Crystal; Symmetry; Theory; Result
thallium triiodide (TlI₃); Pnma; r2SCAN+rVV10; "elastic stiffness C44 3.9 GPa; elastic stiffness C55 11.7 GPa; elastic stiffness C66 8.0 GPa"
AuPd₂Ba₅; I4/mcm; r2SCAN; "elastic stiffness C11 39.9 GPa; elastic stiffness C12 18.5 GPa; elastic stiffness C13 16.6 GPa; elastic stiffness C33 35.1 GPa; elastic stiffness C44 5.0 GPa; elastic stiffness C66 11.1 GPa"
C6H14O9; C2/c; r2SCAN+rVV10; "elastic stiffness C44 10.4 GPa; elastic stiffness C55 12.4 GPa; elastic stiffness C66 15.9 GPa; elastic stiffness C15 11.5 GPa; elastic stiffness C25 1.8 GPa; elastic stiffness C35 8.7 GPa"
VSb2Se4; C2/m; r2SCAN+rVV10; elastic stiffness C46 -1.1 GPa